DFT results

Calculations on VReO4 (C2/m) with r²SCAN yield a magnetic moment per formula unit of 0.00 μB.